Within r²SCAN, harmonic, hexagonal NbGaAl₄ (P6₃22, No. 182) is found to have an ω_upper/ω_lower of the lowest phonon gap (r2SCAN, 1 if none) of 1, a zero-point energy E_ZP from r2SCAN phonons of 38.6 meV atom⁻¹ and a r2SCAN vibrational entropy at 298 K of 169.8 J/(mol K).
Experimentally, BaTe (Fm-3m) has a standard entropy of 99.6 J/(mol K) (298 K). Within r²SCAN+rVV10, harmonic, cubic BaTe (Pm-3m, No. 221) is found to have an ω_upper/ω_lower of the lowest phonon gap (r2SCAN, 1 if none) of 1, a zero-point energy E_ZP from r2SCAN phonons of 13.7 meV atom⁻¹ and a r2SCAN vibrational entropy at 298 K of 104.6 J/(mol K).